First-principles data

We ran MACE-MPA-0+D3(BJ) (machine-learned potential) on U2S3OCl4 (R3m) and found that its unit-cell volume (hexagonal axes, Z = 3) is 762.3 Å³.
We ran DFT (r2SCAN) on Hf4Se (I-42d) and found that its unit-cell volume (20 atoms) is 423.3 Å³.